PET-OMat-S (machine-learned potential) gives hexagonal Co2Sn in P63/mmc, no. 194 a ΔHf of 0.14 eV/atom. r²SCAN+rVV10 with HSE06 band edges gives Hg on Se's site in Hg4BeSe5 in I-4 (site 8g at 0.08 0.82 0.79, in the growth that favours it most) a formation energy (EF = Eg/2) of 0.42 eV. r²SCAN+rVV10 gives BaSrBi6 in Fm-3m a volume per atom of 32.6 A^3/atom. DFT-r2SCAN gives the a-SiO2/a-HfO2 heterostructure with a ternary oxide interlayer of 75 cation% Cs and 25 cation% Ac (remark: a learned potential made the glass) a thickness increment Δt of 3.81 Å and a formation energy E_f per cation (crystalline oxide reference) of -1.35 eV.